Crystal, Space group, Method, Unit cell volume [Å³], Number of formula units Z
Al2ZrGe, #139, MS-PBEl, 139.1, 2